Within r²SCAN, GdPt2Si2 (I4/mmm) is found to have a net magnetic moment of 0.00 μB/formula unit. Within r²SCAN+rVV10, Cu2SiSe3 (Imm2) is found to have a magnetic moment of 0.00 μB per formula unit. TaNiIrGa (I-4m2) was studied in r²SCAN, where its net moment equals 1.01 μB/formula unit. Within r²SCAN+rVV10, RbAsCl4 (P21/c) is found to have a total spin moment of 0.00 μB/formula unit. Within r²SCAN, Na3BO3 (P63/m) is found to have a total spin moment of 0.00 μB per formula unit. Within PBE, Y12Ni6In (Im-3) is found to have a net moment of 0.00 μB/formula unit. Ni2ScSbO6 (R3) was studied in r²SCAN, where its net magnetic moment equals 0.00 μB/formula unit. Ti2Cu3 (I4/mmm) was studied in PBEsol (remark: other calculations of this phase find no net moment), where its total spin moment per formula unit equals 0.70 μB. Within r²SCAN, MnPd3 (Fm-3m) is found to have a net magnetic moment of 0.00 μB per formula unit. Within r²SCAN, BaCoP (P213) is found to have a total moment μ_tot of 0.00 μB per formula unit. Within LDA, antifluorite K2OsBr6 is found to have a total magnetization per formula unit of 1.78 Bohr magnetons. CuZn2AlSe4 (I-4) was studied in r²SCAN+rVV10, where its magnetic moment equals 0.00 μB/formula unit.